| Formula | Space group | Case | Method | Remark | Theoretical band gap [eV] | observed |
|---|---|---|---|---|---|---|
| monoclinic Ca2PCl | C2/c | - | r2SCAN+rVV10 | - | 1.68 | - |
| orthorhombic Ni3Fe | Pmmm | - | WC | - | 0.00 | - |
| trigonal Ca2MgAg3 | P-3m1 | - | HSEsol | - | 0.00 | - |
| KAgO | I4/mmm | - | HSE06 | - | 2.94 | - |
| monoclinic K3PrTb2O6 | C2/m | - | HSE06 | 4f levels left out | 5.28 | - |
| trigonal MgTlSbCl6 | P312 | - | RS-DDH | - | 5.01 | - |
| triclinic Ag6Al5Si6BO24 | P1 | - | HSE06 | - | 3.96 | - |
| ScInZnSe3 | Cmcm | -1% biaxial strain in the (010) plane | HSE06 | - | 1.82 | - |
| trigonal In4NAs3 | P3m1 | - | M06-SX | - | 0.00 | - |
| tetragonal InAl2BiSb2 | I-4m2 | - | HSE06 | - | 0.92 | - |
| trigonal LiGaN | P-3m1 | - | r2SCAN | - | 1.78 | - |
| trigonal CoTi3S6 | P-31c | - | r2SCAN | - | 0.00 | Co0.3333TiS2 (alloy): band gap 0 eV (a metal, no gap) |
| monoclinic Cs2H2Te | C2/c | -1% isotropic strain within the (010) plane | DD-r2SCANH | - | 4.62 | - |
| orthorhombic RuWCN | Amm2 | - | r2SCAN | - | 0.00 | - |
| AlBiO3 | C2/m | +2% biaxial strain in the (001) plane | PBE0 | - | 4.25 | - |
| monoclinic FeInGaF6 | C2 | - | HSE06 | - | 3.64 | - |
| Sc2GeTe4 | C2/m | - | GW (G₀W₀@r2SCAN) | - | 0.99 | - |
| trigonal CaH2S2 | P-3m1 | in the SrH2S2 lattice | r2SCAN+rVV10+SOC | - | 3.92 | - |
| Sc3I7Br | P3m1 | - | HSE06 | - | 0.00 | - |
| orthorhombic Mn2SiSe4 | Pnma | - | HSE06 | - | 1.92 | - |
| AgSc2AsSe2 | I-4m2 | - | optB88-vdW | - | 1.09 | - |
| rock-salt LaS | Fm-3m | - | PBEsol | - | 0.00 | band gap 0 eV (a metal, no gap) |
| cubic YPb3 | Pm-3m | - | LDA | - | 0.00 | band gap 0 eV (L1_2, a metal, no gap) |
| RbCl | P63/mmc | - | HSE06 | - | 6.13 | RbCl (NaCl structure, Fm-3m): band gap 8.5 eV |